Simulation summary

crystal, symmetry, system, theory, surface energy σ [J/m²]
Al3Re2Si, "P4mm, No. 99", (0 0 1) surface plane, DFT (r2SCAN), 1.60